r2SCAN meta-GGA run on tetragonal Co4Be3B [P4/mmm] finished: Co 3d partial density of states at the Fermi level per eV per Co atom = 0.82, B 2p partial density of states at the Fermi level per eV per B atom = 0.073
r2SCAN meta-GGA run on triclinic Mg3ZnGa [P1] finished: Zn 3d partial density of states at the Fermi level per eV per Zn atom = 0.007, Ga 4s partial density of states at the Fermi level per eV per Ga atom = 0.069, Ga 4p partial density of states at the Fermi level per eV per Ga atom = 0.53
r2SCAN meta-GGA run on cubic Ca2InSn [Fm-3m] finished: Ca 3d partial density of states at the Fermi level per eV per Ca atom = 0.33, In 5s partial density of states at the Fermi level per eV per In atom = 0.041, In 5p partial density of states at the Fermi level per eV per In atom = 0.89, Sn 5s partial density of states at the Fermi level per eV per Sn atom = 0.097, Sn 5p partial density of states at the Fermi level per eV per Sn atom = 0.29
r2SCAN meta-GGA run on orthorhombic Mg3Ga9Al2 [Immm] finished: Ga 4s partial density of states at the Fermi level per eV per Ga atom = 0.092, Ga 4p partial density of states at the Fermi level per eV per Ga atom = 0.26, Al 3p partial density of states at the Fermi level per eV per Al atom = 0.17